crystal  space group  theory  result
C12H14N8S2  C2/c, #15  r2SCAN+rVV10  nearest-neighbour C–H distance 1.08 Å; nearest-neighbour spacing d(N–N) 1.29 Å; nearest-neighbour C–N distance 1.33 Å; nearest-neighbour spacing d(C–C) 1.39 Å; nearest-neighbour C–S distance 1.72 Å
La3SeI7  P3m1, #156  r2SCAN+rVV10  nearest-neighbour La–Se distance 2.89 Å; nearest-neighbour La–I distance 3.18 Å
antimony thiophosphate  P-1, #2  r2SCAN+rVV10  nearest-neighbour P–S distance 2.04 Å; nearest-neighbour Sb–S distance 2.52 Å
Mn3Te2Se4  P3m1, #156  r2SCAN+rVV10  nearest-neighbour Mn–Se distance 2.49 Å; nearest-neighbour Mn–Te distance 2.69 Å